Computed values

With r²SCAN, we obtain for Y7Te (Cmcm, no. 63) a total spin moment of 0.42 μB/formula unit. Calculations on PaRu2Ga (Fm-3m, no. 225) with r²SCAN yield a total spin moment of 0.00 μB/formula unit. Calculations on AcIr2Ga2 (P4/nmm) with r²SCAN yield a total spin moment of 0.00 μB/formula unit. With r²SCAN, we obtain for Ta3Sb (Pm-3n) a total spin moment of 0.00 μB/formula unit. Calculations on Cu9O2 (C2/m, no. 12) with SCAN yield a total spin moment of 0.00 μB/formula unit. Calculations on Ti2TaNbO8 (C2/m) with MS2 (remark: another spin order may be lower) yield a total spin moment of 1.68 μB/formula unit. With r²SCAN, we obtain for TaMnCo4 (F-43m) a total spin moment of 9.29 μB/formula unit. Calculations on MnCrP2 (P-3m1) with r²SCAN (remark: doubtful; another spin order may be lower) yield a total spin moment of 0.87 μB/formula unit.